DFT results

Compound	Symmetry	Functional	Result
Mg₃AlB₆O	R3m, rhombohedral	r²SCAN	formation energy -0.66 eV/atom
In2TaO5	I4/m	r²SCAN	magnetic moment 0.00 μB/atom